DFT results

HSE06 run on Zr2ZnN (C2/m, no. 12) finished: unit cell volume = 129.1 Å³, number of atoms in the cell = 8